DFT results

r2SCAN+rVV10 run on CH8N4O4S [P-1] finished: E_form = -0.68 eV/atom
LDA run on CsMg4SbBi2 [P4/mmm] finished: E_form = -0.46 eV/atom
r2SCAN run on Ca2BN2H [Pnma] finished: E_form = -1.21 eV/atom
r2SCAN run on LiSi5C5 [P3m1] finished: E_form = -0.24 eV/atom
r2SCAN run on NiCuZn [I4mm] finished: E_form = -0.10 eV/atom
PBEsol run on Cu3Ga3Al [P-3m1] finished: E_form = -0.12 eV/atom
r2SCAN run on CuGaSn [F-43m] finished: E_form = 0.00 eV/atom
r2SCAN+rVV10 run on PtS2Cl2 [C2/m] finished: E_form = -0.52 eV/atom
r2SCAN+D3(BJ)-ATM run on Sc2AsPO6 [R3m] finished: E_form = -2.67 eV/atom
r2SCAN+rVV10 run on Ba4AsP2 [I-42d] finished: E_form = -1.25 eV/atom
r2SCAN run on Ca3V2O3S4 [P6_3] finished: E_form = -2.33 eV/atom
RPA@PBEsol run on WTiSiC3 [P3m1] (remark: doubtful: it includes the strain energy of another functional's geometry) finished: E_form = 0.16 eV/atom
r2SCAN run on Ag5Pd5Sn2 [Pmm2], Pmm2 order with 17% unlike pairs finished: E_form = -0.19 eV/atom
r2SCAN run on Re4Tc5Ge [Amm2] finished: E_form = -0.03 eV/atom
r2SCAN+rVV10 run on VSn3S7Te [P3m1] finished: E_form = -0.56 eV/atom
r2SCAN+rVV10 run on olivine-type Mg2SnS4 finished: E_form = -1.18 eV/atom